Simulation summary

Zr3HfO8 [P-4m2] by SevenNet-0 (machine-learned potential) -> unit cell volume 139.5 Å³, number of formula units Z 1
C26H26O2N10S14 [P-1] by HSE06+D3 -> unit cell volume (Z = 1) 955.5 Å³, volume per atom 12.25 Å³
CuDyGe [P6_3mc] by optB88-vdW -> unit cell volume 113.3 Å³, number of atoms in the cell 6
Tl3CdNa4 [P-4m2] by PET-OMAD-S (machine-learned potential) -> unit cell volume (Z = 1) 200.8 Å³
BiPbPd5 [Cm] by LDA -> unit cell volume 233.5 Å³, number of formula units Z 2, volume per atom 16.68 Å³
Zn3PbSe2Te2 [R3m] by SCAN+rVV10 -> unit cell volume (hexagonal axes) 677.3 Å³, number of atoms in the cell 24, volume per atom 28.22 Å³
Ga2Zr4Se3S5 [Cm] by PET-OMat-S (machine-learned potential) -> unit cell volume 702.7 Å³, number of formula units Z 2
Ba3Sr6Pt [R-3m] by r²SCAN -> unit cell volume (hexagonal axes, 60 atoms) 3299 Å³, volume per atom 54.99 Å³
Zn13Y [Fm-3c] by r²SCAN -> unit cell volume 1709 Å³, number of atoms in the cell 112
Pb2Hg3SeTe4 [Immm] by PBEsol -> unit cell volume 573.9 Å³, number of atoms in the cell 20
Lu2Ba3O6 [I4/mmm] by PBEsol -> unit cell volume 386.4 Å³, number of atoms in the cell 22
CdAl3N [Pm-3m] by r²SCAN -> unit cell volume (Z = 1) 69.93 Å³